First-principles data

1. Y5Sc4In4 (I4/m): r²SCAN interstitial electron count per f.u. 0.67
2. La8Co3Ni2 (C2/m): r²SCAN interstitial electron count per f.u. 0.04